Calculated properties

compound & space group & theory & remark & result \\
\hline
europium iridium silicide (EuIr2Si2) & I4/mmm & GGA-PBEsol & - & cell volume 166.7 Å³; number of atoms in the cell 10; volume per atom 16.67 Å³ \\
Bi2Te3 & R-3m & PET-OMAD-S+D3(BJ) (machine-learned potential) & - & unit cell volume (hexagonal axes) 473.3 Å³; number of atoms in the cell 15 \\
LaOs4Sb12 & Im-3 & r²SCAN & - & unit cell volume (Z = 2) 821.8 Å³ \\
magnesium cadmium calcium sulfide (Mg2CdCaS4) & Cm & SevenNet-0 (machine-learned potential) & - & unit cell volume (Z = 2) 411.4 Å³ \\
Ba2Ca4AlPb & P-1 & GGA-PBEsol & - & conventional cell volume (Z = 2) 615.8 Å³ \\
ruthenium iron carbide (RuFe3C4) & R3 & LDA & - & unit cell volume (hexagonal axes, 24 atoms) 206.0 Å³ \\
CO2 & Pbcn & HSE06+D3 & doubtful: two programs disagree under rVV10 & volume of the conventional unit cell (Z = 4) 187.4 Å³ \\
La3YRu4Pb4Si4 & Cm & GGA-PBEsol & - & cell volume (Z = 2) 689.1 Å³ \\
Ba3Sr4O7 & Immm & MACE-MPA-0 (machine-learned potential) & - & conventional cell volume (Z = 2) 544.1 Å³ \\
Ru-Co-Rh-Al compound RuCo2Rh3Al6 & Pmm2 & r²SCAN & - & cell volume 151.2 Å³; number of formula units Z 1 \\
ZnCd3S3Se & P1 & SevenNet-0+D3(BJ) (machine-learned potential) & - & unit cell volume 196.3 Å³; number of atoms in the cell 8 \\
Mg8SeTe7 & Pmm2 & optPBE-vdW & - & cell volume V 535.4 Å³; number of formula units Z 1; volume per atom 33.46 Å³ \\
titanium tantalum carbide (TiTaC2) & R-3m & r²SCAN & - & volume of the conventional unit cell (hexagonal axes) 127.7 Å³; number of atoms in the cell 12; volume per atom 10.65 Å³ \\
BaSn2O3 & C2/c & BEEF-vdW & - & cell volume V 529.4 Å³; number of formula units Z 4 \\
hafnium palladium germanide (HfPdGe) & P-6m2 & PET-OMat-S (machine-learned potential) & - & volume of the conventional unit cell 51.37 Å³; number of atoms in the cell 3; volume per atom 17.12 Å³ \\
barium iridium platinum sulfide (Ba2IrPtS6) & Fm-3m & MACE-MPA-0 (machine-learned potential) & - & volume of the conventional unit cell 896.2 Å³; number of formula units Z 4 \\